First-principles data

Y2ScGaN4 [Pmmm] by r²SCAN -> volume of the conventional unit cell 102.8 Å³, number of formula units Z 1
fcc gold by CHGNet 0.3.0 (machine-learned potential) -> volume of the conventional unit cell (4 atoms) 72.59 Å³, volume per atom 18.15 Å³
MnAuF3 [Pmma] by r2SCAN+U -> unit cell volume 164.0 Å³, number of atoms in the cell 10
herzenbergite (tin(II) sulfide) by r2SCAN+rVV10 -> conventional cell volume (Z = 4) 196.5 Å³
TiTaC2 [R3m] by PBE -> unit cell volume (hexagonal axes, 12 atoms) 164.3 Å³, volume per atom 13.69 Å³
PtRh2 [I4/mmm] by PBEsol -> unit cell volume (6 atoms) 84.06 Å³, volume per atom 14.01 Å³
TlInP2S7 [C2] by r2SCAN+rVV10 -> volume of the conventional unit cell (22 atoms) 535.3 Å³
CuZnP4O12 [C2/c] by r2SCAN+U -> unit cell volume (Z = 4) 843.8 Å³
Hg2CdTe3 [Cc] by r2SCAN+rVV10 -> unit-cell volume (Z = 4) 832.6 Å³
CdMoS2 [P-6m2] by r²SCAN -> unit cell volume (4 atoms) 81.60 Å³
Sc2IrC2 [I4/mmm] by r²SCAN -> unit cell volume 134.2 Å³, number of formula units Z 2
BST 50/50 [Amm2] by rigid-ion Morse (force field) (remark: doubtful) -> unit cell volume (20 atoms) 249.0 Å³, volume per atom 12.45 Å³
SrSn3O4 [P-62c] by HSEsol -> volume of the conventional unit cell (Z = 2) 279.0 Å³
colquiriite lithium calcium hexafluoroaluminate by optB88-vdW -> unit cell volume (Z = 2) 210.8 Å³
LiLuScTaO6 [R3] by r²SCAN -> conventional cell volume (hexagonal axes) 355.2 Å³, number of formula units Z 3, volume per atom 11.84 Å³
TiSiC2 [R3m] by HISS -> unit-cell volume (hexagonal axes, Z = 6) 275.2 Å³